1. Sc$_{2}$PdGa (P4/mmm, tetragonal): r2SCAN intraband plasma frequency 4.56 eV, rms electron group velocity at E$_{F}$ 5.57 ×10⁵ m/s, resistivity–mean free path product (ρλ) 13.7 ×10⁻¹⁶ Ω m², smallest principal plasma frequency 4.39 eV, maximum plasma frequency 4.87 eV, resistivity–mean free path product along the best axis 12.1 ×10⁻¹⁶ Ω m²
2. VPt$_{6}$Al (P4/mmm, tetragonal): r2SCAN intraband plasma frequency 3.58 eV, rms electron group velocity at E$_{F}$ 3.46 ×10⁵ m/s, resistivity–mean free path product (ρλ) 14.5 ×10⁻¹⁶ Ω m², smallest principal plasma frequency 2.67 eV, maximum plasma frequency 3.96 eV, resistivity–mean free path product along the best axis 12.3 ×10⁻¹⁶ Ω m²
3. V$_{3}$Rh$_{2}$Pd$_{3}$ (Immm, orthorhombic): r2SCAN intraband plasma frequency 3.03 eV, rms electron group velocity at E$_{F}$ 2.57 ×10⁵ m/s, resistivity–mean free path product (ρλ) 15.6 ×10⁻¹⁶ Ω m², smallest principal plasma frequency 2.12 eV, maximum plasma frequency 3.40 eV, resistivity–mean free path product along the best axis 12.7 ×10⁻¹⁶ Ω m²
4. Zr8Sn2Sb (C2/m): r2SCAN intraband plasma frequency 2.51 eV, rms electron group velocity at E$_{F}$ 2.42 ×10⁵ m/s, resistivity–mean free path product (ρλ) 21.2 ×10⁻¹⁶ Ω m², smallest principal plasma frequency 2.08 eV, maximum plasma frequency 2.72 eV, resistivity–mean free path product along the best axis 17.7 ×10⁻¹⁶ Ω m²
5. Pt$_{6}$Si$_{5}$ (P2$_{1}$/m, monoclinic): r2SCAN intraband plasma frequency 3.06 eV, rms electron group velocity at E$_{F}$ 6.81 ×10⁵ m/s, resistivity–mean free path product (ρλ) 37.1 ×10⁻¹⁶ Ω m², smallest principal plasma frequency 1.67 eV, maximum plasma frequency 4.34 eV, resistivity–mean free path product along the best axis 19.4 ×10⁻¹⁶ Ω m²
6. Zr$_{5}$Pb$_{3}$Si (P6$_{3}$/mcm, hexagonal): r2SCAN intraband plasma frequency 2.63 eV, rms electron group velocity at E$_{F}$ 3.13 ×10⁵ m/s, resistivity–mean free path product (ρλ) 23.7 ×10⁻¹⁶ Ω m², smallest principal plasma frequency 2.11 eV, maximum plasma frequency 3.44 eV, resistivity–mean free path product along the best axis 15.8 ×10⁻¹⁶ Ω m²
7. Y$_{4}$Sc$_{3}$ (R-3, rhombohedral): r2SCAN intraband plasma frequency 1.48 eV, rms electron group velocity at E$_{F}$ 1.43 ×10⁵ m/s, resistivity–mean free path product (ρλ) 34.9 ×10⁻¹⁶ Ω m², smallest principal plasma frequency 1.38 eV, maximum plasma frequency 1.65 eV, resistivity–mean free path product along the best axis 30.2 ×10⁻¹⁶ Ω m²
8. BaGeN (C2/m, monoclinic): r2SCAN intraband plasma frequency 1.03 eV, rms electron group velocity at E$_{F}$ 2.58 ×10⁵ m/s, resistivity–mean free path product (ρλ) 132 ×10⁻¹⁶ Ω m², smallest principal plasma frequency 0.50 eV, maximum plasma frequency 1.41 eV, resistivity–mean free path product along the best axis 76.6 ×10⁻¹⁶ Ω m²
9. Ni$_{4}$Cu$_{3}$Zn$_{2}$ (C2/m, monoclinic): r2SCAN intraband plasma frequency 5.17 eV, rms electron group velocity at E$_{F}$ 4.83 ×10⁵ m/s, resistivity–mean free path product (ρλ) 10.0 ×10⁻¹⁶ Ω m², smallest principal plasma frequency 4.69 eV, maximum plasma frequency 5.99 eV, resistivity–mean free path product along the best axis 7.98 ×10⁻¹⁶ Ω m²
10. Y2NiN2 (I4/mmm): r2SCAN intraband plasma frequency 1.61 eV, rms electron group velocity at E$_{F}$ 3.49 ×10⁵ m/s, resistivity–mean free path product (ρλ) 72.4 ×10⁻¹⁶ Ω m², smallest principal plasma frequency 1.20 eV, maximum plasma frequency 2.21 eV, resistivity–mean free path product along the best axis 40.5 ×10⁻¹⁶ Ω m²
11. Ca$_{3}$Co$_{2}$Cu$_{2}$P$_{4}$ (P-3m1, trigonal): r2SCAN intraband plasma frequency 2.58 eV, rms electron group velocity at E$_{F}$ 3.07 ×10⁵ m/s, resistivity–mean free path product (ρλ) 26.2 ×10⁻¹⁶ Ω m², smallest principal plasma frequency 0.51 eV, maximum plasma frequency 3.14 eV, resistivity–mean free path product along the best axis 18.0 ×10⁻¹⁶ Ω m²
12. Ba$_{2}$RhZn (R3m, rhombohedral): r2SCAN+rVV10 intraband plasma frequency 2.61 eV, resistivity–mean free path product (ρλ) 27.7 ×10⁻¹⁶ Ω m², smallest principal plasma frequency 2.52 eV, maximum plasma frequency 2.66 eV, resistivity–mean free path product along the best axis 27.5 ×10⁻¹⁶ Ω m²
13. TiNb$_{6}$Mo$_{5}$ (Cmmm, orthorhombic): r2SCAN intraband plasma frequency 5.37 eV, rms electron group velocity at E$_{F}$ 4.45 ×10⁵ m/s, resistivity–mean free path product (ρλ) 8.52 ×10⁻¹⁶ Ω m², smallest principal plasma frequency 4.46 eV, maximum plasma frequency 6.54 eV, resistivity–mean free path product along the best axis 6.15 ×10⁻¹⁶ Ω m²
14. LaIrGa (P6$_{3}$/mmc, hexagonal): r2SCAN intraband plasma frequency 4.57 eV, rms electron group velocity at E$_{F}$ 5.19 ×10⁵ m/s, resistivity–mean free path product (ρλ) 13.3 ×10⁻¹⁶ Ω m², smallest principal plasma frequency 4.51 eV, maximum plasma frequency 4.69 eV, resistivity–mean free path product along the best axis 11.9 ×10⁻¹⁶ Ω m²
15. PdCu$_{12}$Au$_{3}$ (P4/mmm, tetragonal): r2SCAN intraband plasma frequency 6.37 eV, rms electron group velocity at E$_{F}$ 9.47 ×10⁵ m/s, resistivity–mean free path product (ρλ) 12.2 ×10⁻¹⁶ Ω m², smallest principal plasma frequency 6.15 eV, maximum plasma frequency 6.47 eV, resistivity–mean free path product along the best axis 11.7 ×10⁻¹⁶ Ω m²
16. Sc$_{2}$VCo$_{2}$ (C2/c, monoclinic): r2SCAN intraband plasma frequency 2.21 eV, rms electron group velocity at E$_{F}$ 1.91 ×10⁵ m/s, resistivity–mean free path product (ρλ) 21.4 ×10⁻¹⁶ Ω m², smallest principal plasma frequency 1.76 eV, maximum plasma frequency 2.81 eV, resistivity–mean free path product along the best axis 14.7 ×10⁻¹⁶ Ω m²